DFT results

Within r2SCAN, Cu2CdGeTeS3 (Cm) is found to have a high-frequency dielectric constant of 9.58, an ionic dielectric constant of 2.86, an index of refraction (n) of 3.10, an optical anisotropy Δn of 0.184, a reflectance R (hν < E_g) of 0.262 and an electronic polarizability of 30.8 Å³ per formula unit.
Rb₂Si₂S₅ (C2/c) was studied in r2SCAN and r2SCAN+rVV10, where its high-frequency dielectric constant equals 3.52, its ionic dielectric constant equals 2.83, its index of refraction (n) equals 1.88, its optical anisotropy Δn equals 0.016, its reflectance R (hν < E_g) equals 0.093 and its electronic polarizability equals 26.8 Å³ per formula unit.
LaTiO₂N (I2₁2₁2₁) was studied in HSE06, where its high-frequency dielectric constant equals 6.87, its index of refraction (n) equals 2.62, its optical anisotropy Δn equals 0.391, its reflectance R (hν < E_g) equals 0.200 and its electronic polarizability equals 9.71 Å³ per formula unit.
C₄H₁₂AgNS₅ (Cc) was studied in r2SCAN and r2SCAN+rVV10, where its high-frequency dielectric constant equals 3.49, its ionic dielectric constant equals 1.09, its index of refraction (n) equals 1.87, its optical anisotropy Δn equals 0.272, its reflectance R (hν < E_g) equals 0.092 and its electronic polarizability equals 30.5 Å³ per formula unit.